Calculated properties

CdAsP (I212121); r²SCAN, on the structure from r²SCAN+rVV10; electronic permittivity in r2SCAN: 11.11
chalcopyrite silver aluminum telluride; r²SCAN, on the structure from r²SCAN+rVV10; electronic permittivity in r2SCAN: 7.62
Na2LiAlF6 (I41/acd); r²SCAN, on the structure from r²SCAN+rVV10; electronic permittivity in r2SCAN: 1.82
Li3BN2 (C2/m); r²SCAN, on the structure from r²SCAN+rVV10; electronic permittivity in r2SCAN: 3.63